Simulation summary

## FeNiSb<sub>4</sub> (#10)
r2SCAN meta-GGA results
magnetic moment: 0.00 Bohr magnetons per atom

## Cu<sub>2</sub>ZnSn<sub>0.125</sub>Ge<sub>0.875</sub>S<sub>4</sub> (#31), configurationally random alloy
r2SCAN meta-GGA results
heat of mixing: 1.5 meV atom⁻¹
interaction parameter Ω: 0.113 eV per shared site
density: 4.43 g/cm^3
departure of the cell volume from Vegard's law (positive if larger): 0.0 %

## B in place of Si at the interface of TiN(001) on Si(001), 1.35×10¹⁴ per cm²
r2SCAN meta-GGA results
remark: an idealized interface; this method failed its lab check
electron injection barrier at the contact: 0.72 eV
hole barrier height: 0.06 eV

## Cu<sub>3</sub>Si<sub>2</sub> (#166)
SevenNet-l3i5 (machine-learned potential) results
remark: without LO-TO splitting
highest Γ-point phonon frequency: 365 1/cm

## AlMnSm3S7 (P6_3)
r2SCAN and HSE06 results
remark: signs depend on the cell's orientation
piezoelectric stress coefficient e<sub>14</sub>: -0.02 C/m2
piezoelectric stress coefficient e<sub>15</sub>: 0.04 C/m2
piezoelectric stress coefficient e<sub>31</sub>: 0.01 C/m2
piezoelectric stress coefficient e<sub>33</sub>: -1.38 C/m2

## ordered GeI<sub>0.5</sub>Cl<sub>1.5</sub> (#12)
r2SCAN+rVV10 results
average volume of germanium atoms by Bader partitioning: 19.6 Å^3
average volume of iodine atoms by Bader partitioning: 44.2 Å^3
average volume of chlorine atoms by Bader partitioning: 30.4 Å^3

## cubic TaC(100)/hexagonal Hf<sub>5</sub>Al<sub>3</sub>N(10-10) stack
r2SCAN+rVV10 results
work of separation per unit area: 2.63 J/m^2
shortest distance across the interface: 2.05 Å
V<sub>CPD</sub>: -1.00 eV

## Bi2IrSc4 (I4/mcm)
HSE06 hybrid DFT results
max abs(m) in Sc atomic spheres: 0.13 Bohr magnetons

## ordered Ta<sub>0.6</sub>Nb<sub>0.4</sub>C (#71), +1.5% biaxial strain in the (010) plane
DFT (PBEsol) results
cell volume per atom: 11.3 Å³ per atom

## Y<sub>2</sub>SnF<sub>8</sub> (#12)
r2SCAN meta-GGA results
bulk modulus K: 78 GPa

## Ba2PtAu (P21/m)
r2SCAN meta-GGA results
minimum Pt–Au interatomic distance: 3.02 Å
minimum Ba–Pt interatomic distance: 3.27 Å

## MoPt3Si4 (Pnma), dilute In solute
r2SCAN meta-GGA results
E<sub>sol</sub>(In): 0.29 eV
ΔH<sub>sol</sub>(In) at saturation: 0.79 eV
ΔV<sub>rel</sub>(In): 7.5 Å^3

## α-KHF2 (I4/mcm), K vacancy
r2SCAN with HSE06 band edges results
remark: further charges may be stable
E(1−/0) - E<sub>VBM</sub>: 3.03 eV
E<sub>CBM</sub> - E(1−/0): 6.37 eV

## LaRh2Zn2 (I4/mmm)
r2SCAN meta-GGA results
shear modulus G: 26.0 GPa
Young's modulus E: 72.2 GPa
ν: 0.39
density: 8.57 g/cm^3
incompressibility K: 110 GPa
A^U: 0.95

## YCuSb2 (P4/nmm)
PBEsol + spin-orbit coupling results
electron-phonon coupling strength: 0.33
percentage of the electron-phonon coupling constant λ from the three lowest branches: 29 %
SC transition temperature (Tc): 0.00 K
superconducting critical temperature T<sub>c</sub> (anisotropic calculation): 0.00 K
Sommerfeld constant γ including the electron-phonon factor (1 + λ): 3.2 mJ/(K² mol of formula units)
spin-summed Fermi-level DOS: 0.26 per eV per atom

## Nd<sub>3</sub>Si<sub>2</sub>O<sub>8</sub>Cl (#62)
r2SCAN meta-GGA results
Si-site V<sub>zz</sub>: 2.46 ×10²¹ V/m²
electric field gradient asymmetry η at the silicon nucleus: 0.89
Cl-site V<sub>zz</sub>: -4.98 ×10²¹ V/m²
electric field gradient asymmetry η at the chlorine nucleus: 0.80
Cl quadrupolar coupling constant C<sub>Q</sub> (absolute value): 9.83 MHz
position of the highest-frequency peak in the chlorine NQR spectrum: 5.41 MHz